Calculated properties

rhombohedral La$_{8}$Te$_{3}$I$_{8}$ in R-3m by r²SCAN → theoretical density 5.30 g/cm^3, signed distance to the hull of all other phases (positive above) 49 meV per atom, atomization energy per atom 4.14 eV/atom, DOS at the Fermi level 0.44 per eV per atom
hexagonal KSrBi in P6$_{3}$/mmc by r²SCAN → theoretical density 5.00 g/cm^3, signed distance to the hull of all other phases (positive above) 12 meV per atom, atomization energy per atom 2.52 eV/atom
trigonal WN$_{2}$H in P3m1 by r²SCAN → theoretical density 8.87 g/cm^3, atomization energy per atom 5.31 eV/atom, DOS at the Fermi level 0.48 per eV per atom
cubic Na$_{2}$NiCl$_{6}$ in Fm-3m by PBE → theoretical density 2.49 g/cm^3, atomization energy per atom 2.74 eV/atom
rhombohedral LiSnBr$_{3}$ in R-3c by r2SCAN+rVV10 → theoretical density 3.88 g/cm^3, atomization energy per atom 3.03 eV/atom
rhombohedral Al$_{2}$SeS$_{2}$ in R-3m by r2SCAN+rVV10 → theoretical density 3.37 g/cm^3, atomization energy per atom 4.36 eV/atom
zinc-blende Si$_{0.5}$Ge$_{0.5}$ in F-43m, biaxially strained by -1% in the (001) plane by PBEsol → theoretical density 3.989 g/cm^3, mean nearest-neighbour distance 2.388 Å, shortest Ge nearest-neighbour distance 2.388 Å, largest Ge–ligand distance in the first coordination shell 2.388 Å, lattice strain Δd/d$_{0}$ of the (001) planes 0.756 %
monoclinic FeCrO$_{3}$(PO$_{4}$) in P2$_{1}$ by r2SCAN+U → theoretical density 2.97 g/cm^3, signed distance to the hull of all other phases (positive above) 18 meV per atom
orthorhombic Cs$_{2}$NaVO$_{4}$ in Cmc2$_{1}$ by PBE → theoretical density 3.83 g/cm^3, signed distance to the hull of all other phases (positive above) 23 meV per atom, atomization energy per atom 4.71 eV/atom
hexagonal AcCuPb in P6$_{3}$/mmc by r²SCAN → theoretical density 9.77 g/cm^3, signed distance to the hull of all other phases (positive above) 8 meV per atom, atomization energy per atom 3.91 eV/atom, DOS at the Fermi level 0.13 per eV per atom
trigonal Cs$_{2}$PdBr$_{6}$ in P-3m1 by r2SCAN+rVV10 → theoretical density 4.78 g/cm^3, signed distance to the hull of all other phases (positive above) 49 meV per atom, atomization energy per atom 2.80 eV/atom
tetragonal TlAuO in I-4m2 by r2SCAN+rVV10 → theoretical density 11.19 g/cm^3, signed distance to the hull of all other phases (positive above) 164 meV per atom, atomization energy per atom 3.37 eV/atom
rhombohedral Cs$_{2}$PbBi$_{2}$Te$_{5}$ in R3m by r2SCAN+rVV10 → theoretical density 6.48 g/cm^3, signed distance to the hull of all other phases (positive above) 1 meV per atom, atomization energy per atom 2.92 eV/atom
double perovskite Bi$_{2}$FeCrO$_{6}$ by r²SCAN → theoretical density 8.46 g/cm^3, signed distance to the hull of all other phases (positive above) 24 meV per atom, atomization energy per atom 4.62 eV/atom
monoclinic Mn$_{3}$CrS$_{4}$ in Pm by r2SCAN+rVV10 → theoretical density 3.45 g/cm^3, signed distance to the hull of all other phases (positive above) 93 meV per atom, atomization energy per atom 4.27 eV/atom, DOS at the Fermi level 0.22 per eV per atom
tetragonal Li$_{2}$YScO$_{4}$ in I-4m2 by r²SCAN → theoretical density 3.84 g/cm^3, signed distance to the hull of all other phases (positive above) 41 meV per atom, atomization energy per atom 6.00 eV/atom
monoclinic ScOF in P2$_{1}$/c by r2SCAN+rVV10 → theoretical density 3.90 g/cm^3, atomization energy per atom 6.78 eV/atom
Ca3TlN in Pm-3m, no. 221 by r2SCAN+rVV10 → theoretical density 4.79 g/cm^3, signed distance to the hull of all other phases (positive above) 25 meV per atom, atomization energy per atom 3.55 eV/atom, DOS at the Fermi level 0.55 per eV per atom
monoclinic Np$_{2}$Tc$_{3}$Si$_{4}$ in P2$_{1}$/c by r²SCAN → theoretical density 9.65 g/cm^3, atomization energy per atom 5.78 eV/atom, DOS at the Fermi level 0.55 per eV per atom
anti-K2NiF4-type Ca$_{4}$Bi$_{2}$O by r2SCAN+rVV10 → theoretical density 5.40 g/cm^3, signed distance to the hull of all other phases (positive above) -65 meV per atom, atomization energy per atom 4.16 eV/atom
tetragonal Na$_{2}$Dy$_{2}$O(PO$_{4}$)$_{2}$ in I-42m by r²SCAN → theoretical density 5.23 g/cm^3, signed distance to the hull of all other phases (positive above) 131 meV per atom
RaOs2O6 in Amm2 by r²SCAN → theoretical density 9.24 g/cm^3, signed distance to the hull of all other phases (positive above) 29 meV per atom, atomization energy per atom 5.46 eV/atom
Pd4Pt3Cu4 in C2/m by r²SCAN → theoretical density 13.70 g/cm^3, signed distance to the hull of all other phases (positive above) 35 meV per atom, atomization energy per atom 4.54 eV/atom, DOS at the Fermi level 0.79 per eV per atom
monoclinic BaAg$_{2}$TiSe$_{4}$ in P2/c by PBEsol → theoretical density 5.24 g/cm^3